First-principles data

formula; space group; system; method; result
FrAg2CuSe2; C2/m; -; r2SCAN+rVV10; "density of states effective mass for electrons 0.68 m_e; effective conduction band density of states (300 K) 1.4e+19 cm^-3; energy separation to the next conduction band 0.09 eV; m_h* 0.72 m_e; valence band DOS mass 0.79 m_e; effective valence band density of states (300 K) 1.8e+19 cm^-3"
Tl5USe5; C2/m, No. 12; -; r2SCAN+rVV10; absolute local spin moment on U including SOC 1.28 Bohr magnetons
Ag2Zn2Al; C2/c, No. 15; -; DFT (r2SCAN); "Ag-site V_zz -0.92 ×10²¹ V/m²; η_Q(Ag) 0.63; Zn-site V_zz 0.91 ×10²¹ V/m²; η_Q(Zn) 0.99; modulus of the zinc nuclear quadrupole coupling e²Qq/h 2.69 MHz; highest nuclear quadrupole resonance frequency of zinc 0.712 MHz"
BaCu2GeS4; P3121, No. 152; point defect V_{Cu}, under the most favorable growth conditions for the defect; r2SCAN with HSE06 band edges; formation energy for E_F in the middle of the band gap 0.09 eV
Gd2MoO6; I41/acd; -; r2SCAN+U; "density ρ 7.00 g/cm³; E_hull (compound itself excluded from the hull) 11 meV atom⁻¹"
EuPdGe3; I4mm, No. 107; -; DFT (PBEsol); mean atomic volume 19.5 Å3/atom
Mn5Ti3O16; Cm, No. 8; -; r2SCAN+U; "shear modulus 82.9 GPa; E-modulus 209 GPa; negative ratio of transverse to axial strain 0.26; density ρ 4.42 g/cm³; bulk modulus (K) 143 GPa; universal anisotropic index 0.21"
TiPt8/CdSe(000-1) Schottky contact; -; -; DFT (r2SCAN); specific interfacial energy 0.84 J/m²
Rb2Au2Se3; C2/c, No. 15; -; r2SCAN+rVV10; heat of formation -0.71 eV per atom
MgB2O4; Pbcn, No. 60; -; DFT (r2SCAN); "number of electrons in occupied 2p states per B atom 1.1; normalized first moment of the occupied B 2p projected density of states about the VBM -5.10 eV; number of electrons in occupied 2p states per O atom 5.0; normalized first moment of the occupied O 2p projected density of states about the VBM -3.05 eV"
NaCm2F9; Cc, No. 9; -; DFT (r2SCAN); mean atomic volume 13.6 Å3/atom
Sr3Ga2As4; C2/c; holes; r2SCAN + spin-orbit coupling; "(S²σ/τ)_max at room temperature 2.7 ×10¹⁰ W/(m K² s); (S²σ/τ)_max at T = 600 K 7.2 ×10¹⁰ W/(m K² s); (S²σ/τ)_max at T = 900 K 13 ×10¹⁰ W/(m K² s)"